Simulation summary

Within AM05, beta-Ge3N4 in P63/m is found to have a calculated band gap of 2.35 eV. Within DFT-r2SCAN, CrNi3Se4 in No. 215 is found to have a field gradient Vzz (Ni) of -0.70 ×10²¹ V/m², a field gradient's asymmetry (Ni) of 0.69, a quadrupole coupling size (Ni) of 2.73 MHz, a highest NQR line (Ni) of 1.47 MHz, a field gradient Vzz (Cr) of -0.43 ×10²¹ V/m² and a field gradient's asymmetry (Cr) of 0.00. NiVAs in No. 62 ([100] axis strained uniaxially by +2%) was studied in DFT-PBEsol, where its density of states within about 0.4 eV of the Fermi level equals 0.843 states/eV per atom, its energy relative to the unstrained cell equals 2.070 meV/atom and its uniaxial stress, positive in tension equals 2.880 GPa. Within DFT-r2SCAN, Al6Ca4O12S in No. 217 is found to have an electronic permittivity of 2.67, an ionic permittivity of 4.43, a refractive index of 1.64, a birefringence of 0.000, a reflectance below the gap of 0.058 and an electronic polarisability of 31.4 Å³ per formula unit. Cu2PuBr8 in C2/m was studied in r2SCAN+U+rVV10, where its energy of formation equals -0.89 eV/atom. Within DFT-r2SCAN, SnPt2Gd in No. 194 is found to have a unscreened plasma energy of free electrons of 4.87 eV, a least unscreened plasma energy over polarisations of 3.38 eV, a lowest plasmon of 13.35 eV, a plasmonic quality −ε1/ε2 at 633 nm of 0.20, a sunlight absorbed by an opaque piece of 44 % and a daylight through a 10 nm film of 43 %. Within r2SCAN with HSE06 band edges, substitutional Te on the Sb site (Te(Sb)) in HoLi3Sb2 in No. 164 (in the growth regime where the defect forms most readily) is found to have a formation energy with Fermi level at valence band top (charge +1) of 0.19 eV and a formation energy with Fermi level at valence band top (charge 0) of 0.32 eV. NdTiBi3 in Pbcm was studied in r2SCAN+rVV10, where its volume equals 27.9 Å³/atom. Within DFT-r2SCAN, AgAlSe2 in P-4m2 (-0.75% biaxial strain in the (001) plane) (remark: without LO-TO splitting) is found to have a top optical phonon of 402 cm-1. Within DFT-r2SCAN, Pd5La in No. 191 is found to have a bulk modulus of 140 GPa. P21/c LaVO4(011) on I-42d CuInS2(101) was studied in r2SCAN+rVV10 with HSE06 band edges, where its valence offset (film less substrate) equals -3.48 eV and its conduction offset (film less substrate) equals 0.452 eV. MoWTa in No. 107 was studied in DFT-r2SCAN, where its resistivity times mean free path along worst axis equals 12.6 ×10⁻¹⁶ Ω m². Within DFT-r2SCAN, TiCdLiNaO4 in No. 82 (-3% (001) biaxial strain) is found to have a static permittivity of 7.2. Within DFT-r2SCAN, Pt6UY in No. 123 is found to have a plasma frequency of 3.33 eV, a rms Fermi velocity of 3.32 ×10⁵ m/s, a resistivity times mean free path of 21.0 ×10⁻¹⁶ Ω m², a lowest plasma frequency of 3.20 eV, a highest plasma frequency of 3.39 eV and a resistivity times mean free path along best axis of 18.4 ×10⁻¹⁶ Ω m². Within DFT-r2SCAN, Mg2CrTi3S8 in R-3m is found to have a net moment of 0.43 μB/atom. SnSrBa2Se4 in No. 10 was studied in r2SCAN+rVV10 (remark: has imaginary modes), where its most imaginary phonon frequency equals -46 cm-1, its highest phonon frequency equals 185 cm-1 and its highest longitudinal phonon frequency at gamma equals 185 cm-1. Within DFT-r2SCAN, BiIn2Cu2Co2Sb in No. 1 (ordered, space group P1, 67% unlike pairs) is found to have a density of states within about 0.4 eV of the Fermi level of 0.541 states/eV per atom and an energy relative to the Pm order of -2.210 meV/atom. Within r2SCAN+rVV10, AgCd2GaSe4 in I-42m (remark: without LO-TO splitting) is found to have a top optical phonon of 242 cm-1. Ru5WSc2Si2 in No. 127 was studied in DFT-r2SCAN, where its interband ε2 (0.5 eV) equals 11, its interband ε2 (0.75 eV) equals 18, its interband ε2 (1 eV) equals 27, its interband ε2 (1.25 eV) equals 21, its interband ε2 (1.5 eV) equals 20 and its interband ε2 (2 eV) equals 29. Pd3TaRb2S6 in No. 69 was studied in DFT-r2SCAN, where its band centre from the Fermi level (filled shells, S 3p) equals -4.49 eV. BiBa2KO5 in No. 71 was studied in DFT-HSE06, where its calculated band gap equals 2.95 eV. Within PET-OMAD-S (machine-learned potential), Sn5C3 in R3m is found to have a lowest optical phonon at the zone centre (negative if imaginary) of 21.65 cm⁻¹. Within DFT-r2SCAN, a configurationally random alloy of CoxGa1−xPt3 (x = 0.5) in No. 221 is found to have an energy of formation of -0.28 eV/atom. Within PET-MAD-S 1.6+D3(BJ) (machine-learned potential), Li2GeSe3 in No. 44 (+1% (001) biaxial strain) (remark: without LO-TO splitting) is found to have a top optical phonon of 375 cm-1.